Computed values

| crystal | theory | log10 of the fractional coverage θ on the less reactive surface |
|---|---|---|
| BCl3, 120 °C | B3LYP-D3(BJ) energies with OrbMol vibrations in transition-state theory and a hole-coating simulation | -3.95 |